DFT results

Formula, Space group, Method, Remark, Result, experiment
AgNiSbS3, P212121, r2SCAN shifted to the HSE06 gap, -, calculated absorption edge offset above E_g 0.17 eV; direct-transition absorption onset at α = 10 × 10⁴ cm⁻¹ 2.11 eV; α at 589 nm (direct transitions only) 8.8 per μm; η_max of an ideal 0.5 μm thick solar cell (direct transitions only) 23.4 %, -
LiY2Si2, P4/mbm, r²SCAN, -, volume 21.6 Å³/atom, -
tetragonal NH6AsO4, I-42d, HSE06+D3, "of the electrons alone, at long wavelengths", RI 1.55; birefringence 0.0839, "refractive index = 1.58 (single crystal, in the basal plane, approximate, visible)"
SnP, I4mm, r²SCAN, -, electrical resistivity along the a axis at 300 K 6.1 μΩ-cm; resistivity ρ_c at T = 300 K 49 μΩ-cm, -